Calculated properties

Compound; Space group; Functional; Remark; Result
SrPtCuGa2; P4/nmm; DFT (r2SCAN); -; "unit cell volume 193.4 Å³; number of formula units Z 2"
cubic Na6O5PBr; F-43m; DFT (r2SCAN); -; "volume of the unit cell 824.7 Å³; number of formula units Z 4"
monoclinic CuZnBa4F12; C2/m; SevenNet-l3i5 (machine-learned potential); -; volume of the unit cell (36 atoms) 574.6 Å³
Fe2P-type BaCl2; -; r2SCAN+rVV10; -; "volume of the conventional unit cell 259.0 Å³; number of formula units Z 3"
monoclinic AlInGaScO6; Cm; DFT (PBEsol); -; "unit cell volume 236.3 Å³; number of formula units Z 2"
trigonal Cu2FI; P3m1; SevenNet-0 (machine-learned potential); doubtful: it relaxed to a cell whose proportions differ from the given one's by over 8%; "volume of the conventional unit cell 74.02 Å³; number of atoms in the cell 4; volume per atom 18.51 Å³"
tetragonal Sn3Si; I-42d; DFT (PBEsol); -; "unit-cell volume 384.7 Å³; number of formula units Z 4"
RbBF4; Pnma; DFT (r2SCAN); -; "unit-cell volume (Z = 4) 363.1 Å³; volume per atom 15.13 Å³"
monoclinic YTbLi2Te4; Cm; r2SCAN+rVV10; -; "unit cell volume 457.4 Å³; number of atoms in the cell 16; volume per atom 28.59 Å³"
trigonal FeZnB4C16N16; P-3m1; r2SCAN+rVV10; -; "cell volume V 545.7 Å³; number of formula units Z 1"
rhombohedral AlGaO3; R3c; SevenNet-0+D3(BJ) (machine-learned potential); -; "cell volume (hexagonal axes) 275.6 Å³; number of formula units Z 6; volume per atom 9.186 Å³"
rhombohedral ZnMgNa2F6; R3; DFT (PBEsol); -; unit-cell volume (hexagonal axes, 60 atoms) 724.5 Å³
tetragonal Sn2NiRuTa2; I-42d; DFT (r2SCAN); -; "cell volume V 447.3 Å³; number of formula units Z 4"
KY(TeO3)2; Pnma; DFT (PBE); -; "unit-cell volume 750.0 Å³; number of atoms in the cell 40; volume per atom 18.75 Å³"
NaAlO2; P63/mmc; PET-OMAD-S (machine-learned potential); -; volume of the conventional unit cell (Z = 2) 89.89 Å³
rhombohedral Be2Zr2C3; R-3m; DFT (r2SCAN); -; "unit-cell volume (hexagonal axes) 220.3 Å³; number of formula units Z 3; volume per atom 10.49 Å³"